First-principles data

crystal; symmetry; method; result
YZrCo; P21/m; r²SCAN; "unit cell volume 132.9 Å³; number of formula units Z 2"
HoGa6; P4/nbm, no. 125; r²SCAN; "volume of the conventional unit cell 264.2 Å³; number of formula units Z 2"
CsClF; I4/mmm, no. 139; GGA-PBEsol; "unit cell volume 333.8 Å³; number of formula units Z 4"
Ni3SnPbS2; R-3m, no. 166; PET-MAD-S 1.6 (machine-learned potential); "unit cell volume (hexagonal axes) 360.7 Å³; number of formula units Z 3"
LaY3Sb4; Pm-3m, no. 221; r²SCAN; "volume of the conventional unit cell 250.8 Å³; number of formula units Z 1"
rock-salt SnP; -; GGA-PBEsol; unit cell volume (8 atoms) 167.7 Å³
CaAgCdSi2; I-4m2; HISS; "conventional cell volume 201.6 Å³; number of formula units Z 2"
ZrTi2Pt3Si3; P3m1, no. 156; GGA-PBEsol; "cell volume 155.7 Å³; number of atoms in the cell 9; volume per atom 17.30 Å³"
NH4CdBr3; Pnma, no. 62; r2SCAN+rVV10; "volume of the unit cell 607.3 Å³; number of atoms in the cell 36"
Cu2GaBTe2Se2; C2; r²SCAN; unit-cell volume (16 atoms) 349.7 Å³
GdTiO3; P63/mmc; r²SCAN; unit-cell volume (Z = 2) 130.9 Å³
IrRh; R-3m, no. 166; r2SCAN+SOC; "cell volume V (hexagonal axes) 83.83 Å³; number of formula units Z 3; volume per atom 13.97 Å³"
CoCu; P-6m2, no. 187; GGA-PBEsol; "unit cell volume 21.78 Å³; number of formula units Z 1"
BaLaAu10; Pmmm, no. 47; GGA-PBE; "unit-cell volume 266.7 Å³; number of formula units Z 1"
Al3B; Cmcm, no. 63; r²SCAN; unit cell volume (16 atoms) 217.1 Å³
FePd2Pt; Pmmm, no. 47; GGA-PBEsol; unit cell volume (Z = 1) 56.34 Å³